Ga3 La1 Ni1 in #119 / DFT-PBEsol / unit cell volume (Z = 2) 181.3 Å³
As4 Ca3 Ga2 in #15 / DFT (r2SCAN) / unit cell volume (Z = 4) 873.8 Å³
Co2PtCu3 in Amm2 / DFT-PBEsol / unit cell volume (12 atoms) 142.1 Å³
Ga1 O3 Si1 in #162 / hybrid DFT (HSE06) / unit cell volume (Z = 2) 114.5 Å³
Al1 N2 Sc1 in #156 / r2SCAN+rVV10 / unit cell volume 49.12 Å³ / number of formula units Z 1
CeInPaO6 in Cmcm / r2SCAN+U / unit cell volume (36 atoms) 459.4 Å³
Al3 Be2 Hf3 Ni1 in #189 / DFT (r2SCAN) / unit cell volume 135.8 Å³ / number of atoms in the cell 9
NaTmGeO4 in Pnma / DFT (r2SCAN) / unit cell volume 374.1 Å³ / number of atoms in the cell 28 / volume per atom 13.36 Å³